DFT results

## GeO<sub>4</sub>Zr [I4<sub>1</sub>/a]
r2SCAN meta-GGA results
highest polar longitudinal frequency: 832 cm-1

## AsCd<sub>4</sub>Cu<sub>7</sub> [Pnnm]
r2SCAN meta-GGA results
nearest neighbours (Cu–As): 2.45 Å
nearest neighbours (Cu–Cu): 2.47 Å
nearest neighbours (Cu–Cd): 2.76 Å

## ScAlSi [Cmcm]
r2SCAN meta-GGA results
elastic constant (C44): 64.2 GPa
elastic constant (C55): 60.9 GPa
elastic constant (C66): 94.9 GPa

## ordered Sn<sub>0.25</sub>Si<sub>0.75</sub> [P-4m2]
SCAN+rVV10 results
theoretical smallest direct gap: 0.251 eV

## sulvanite-type Cu<sub>3</sub>S<sub>4</sub>Ta
r2SCAN meta-GGA results
lattice thermal conductivity in its best direction at 300 K by the Boltzmann equation in r2SCAN: 4.93 W/(m K)

## ZrMo<sub>2</sub>(111)/Ge<sub>2</sub>Sb<sub>2</sub>Te<sub>5</sub>(0001)
r²SCAN+rVV10 results
shortest distance across: 2.73 Å
interface dipole: 0.15 eV

## Cl<sub>6</sub>ScV [C2/c]
r²SCAN+U+rVV10 results
hole mass (along b): 6.2 m_e
hole mass (at 6° from a): 33 m_e

## AgBi<sub>4</sub>Cu<sub>3</sub>O<sub>32</sub>W<sub>8</sub> [P-1]
HSE06 hybrid DFT results
formation energy: -1.7 eV/atom